First-principles data

DFT-r2SCAN gives Cu2MnSnSe2S2 (space group C2, no. 5) a Vzz at the Cu nucleus of -1.67 ×10²¹ V/m², a copper electric field gradient (EFG) asymmetry parameter of 0.53, an absolute value of eQV_zz/h at the copper nucleus of 8.87 MHz, a highest NQR transition frequency for Cu of 4.64 MHz, a Vzz at the Mn nucleus of 1.41 ×10²¹ V/m² and a manganese electric field gradient (EFG) asymmetry parameter of 0.68.